First-principles data

We ran r²SCAN+rVV10 on the (110) surface plane of Sr4SnSe5 [I4, #79] (top layer SnSe, then SrSe, from the bulk band edges) and found that its conduction band minimum below the vacuum level is 3.2 eV.
We ran DFT-HSE06 on the (010) surface plane of MgBe2S3 [Cc, #9] (top layer MgBeS, then S, from the bulk band edges) and found that its conduction band minimum below the vacuum level is 2.5 eV.
When the (11-20) surface plane of YInTeSe [R3m, #160] (top layer YInTeSe, then YInTeSe, from the bulk band edges) is calculated with r²SCAN+rVV10, the conduction band minimum below the vacuum level is 3.2 eV.
When the (001) surface of MgGa2V3O8 [C2/m] (ending in Mg over Ga, from the bulk band edges) is calculated with DFT-HSE06, the conduction band minimum below the vacuum level is 2.8 eV.
We ran DFT-r2SCAN on the (010) surface of CdZn3S3Te [Cm] (7.9 Å film) and found that its conduction band minimum below the vacuum level is 3.5 eV.
When the (11-20) surface plane of CsRbZn2P2 [P-3m1, #164] (8.1 Å thick layer) is calculated with HLE16, the conduction band minimum below the vacuum level is 1.9 eV.
We ran DFT-HSE06 on the (010) surface of Cu3VTe2Se2 [Cmm2] (ending in half a plane of Cu over Se, from the bulk band edges) and found that its conduction band minimum below the vacuum level is 3.4 eV.
We ran DFT-HSE06 on the (001) surface plane of Ag2Al2Se3S [C2, #5] (top layer Se, then Al, from the bulk band edges) and found that its conduction band minimum below the vacuum level is 4.0 eV.
When the (010) surface plane of GaAl2As2Sb [Imm2, #44] (18.5 Å thick layer) is calculated with r²SCAN+D3(BJ)-ATM, the conduction band minimum below the vacuum level is 4.0 eV.
When the (11-20) surface plane of Sr6Ni5O15 [R32, #155] (top layer 2 Sr, then SrO2, from the bulk band edges) is calculated with r²SCAN+U, the conduction band minimum below the vacuum level is 2.2 eV.
When the (001) surface plane of ZnAl2Se3S [P1, #1] (top layer a half layer of Al, then 2 Se, from the bulk band edges) is calculated with DFT-r2SCAN, the conduction band minimum below the vacuum level is 3.6 eV.
When the (110) surface of Mg2Si [Fm-3m] (ending in Mg2Si over Mg2Si, from the bulk band edges) is calculated with DFT-r2SCAN, the conduction band minimum below the vacuum level is 3.6 eV.
When the (131) surface of GaSbO4 [Cmmm] (ending in O over O and GaSb, from the bulk band edges) is calculated with DFT-HSE06, the conduction band minimum below the vacuum level is 5.1 eV.
We ran r²SCAN+rVV10 on the (101) surface plane of SrCa4Se5 [C2/m, #12] (top layer SrCa4Se5, then SrCa4Se5, from the bulk band edges) and found that its conduction band minimum below the vacuum level is 2.4 eV.
We ran DFT-r2SCAN on the (10-11) surface of Ba4IrO6 [R-3c] (ending in half a plane of O over half a plane of Ir, half a plane of O and Ba, from the bulk band edges) and found that its conduction band minimum below the vacuum level is 2.9 eV.
We ran DFT-r2SCAN on the (100) surface plane of half-Heusler ScAuSn (top layer a half layer of Au, then ScSn, from the bulk band edges) and found that its conduction band minimum below the vacuum level is 3.9 eV.
When the (100) surface plane of Ca3Sn2O7 [Cmc21, #36] (top layer O, then Ca, from the bulk band edges) is calculated with DFT-HSE06, the conduction band minimum below the vacuum level is 1.4 eV.
We ran DFT-r2SCAN on the (10-11) surface plane of Cu2NiMn3O8 [R-3m, #166] (top layer a half layer of Mn, then Cu, from the bulk band edges) and found that its conduction band minimum below the vacuum level is 3.7 eV.
We ran r²SCAN+rVV10 on V substituting for W (next to 5 S and 1 Te) in a sheet of W2S3Te (1 in 12) (remark: doubtful) and found that its conduction band minimum below the vacuum level is 5.7 eV.
When the (010) surface plane of UO2Br [Cmcm, #63] (top layer Br, then UO, from the bulk band edges) is calculated with r²SCAN+rVV10, the conduction band minimum below the vacuum level is 5.8 eV.
We ran DFT-r2SCAN on the (112) surface of SrGa2(P2O7)2 [P-1] (ending in half a plane of O over O, from the bulk band edges) and found that its conduction band minimum below the vacuum level is 2.7 eV.
When the (10-10) surface plane of Li2NbF6 [P-31m, #162] (top layer LiF2, then NbF2, from the bulk band edges) is calculated with DFT-HSE06, the conduction band minimum below the vacuum level is 2.7 eV.
We ran DFT-r2SCAN on the (010) surface plane of PdF4 [Fdd2, #43] (top layer a half layer of F, then a half layer of F and Pd, from the bulk band edges) (remark: The electron affinity lies outside the usual range, so it may be wrong) and found that its conduction band minimum below the vacuum level is 9.7 eV.
When the (001) surface of BeGeSb2 [I-42d] (ending in half a plane of Sb over BeGe, from the bulk band edges) is calculated with r²SCAN+rVV10, the conduction band minimum below the vacuum level is 4.4 eV.